orthorhombic Mn2Fe2PdPt5Ni6 (space group Fmm2) / DFT (PBEsol) / density of states within about 0.4 eV of the Fermi level 0.808 states/eV per atom / spin polarisation near the Fermi level -13.88 % / largest spin moment on one atom 3.507 μB / energy of mixing from MnFePt3Ni3 and MnFePd3Ni3 in the Pmmm structure -0.132 meV/atom
Ta2Si (space group I4/mcm), Lu substituting for Ta, 1 in 16 / hybrid DFT (HSE06) / density of states within about 0.4 eV of the Fermi level 0.438 states/eV per atom